1. Na$_2$AgAuF$_4$ (space group Pm): PET-MAD-S 1.6 (machine-learned potential) (remark: doubtful: the cell and its end members may not have kept one structure) ΔH$_{mix}$ relative to NaAgF$_2$ (P21/m) and NaAuF$_2$ (P21/m) 17.89 meV/atom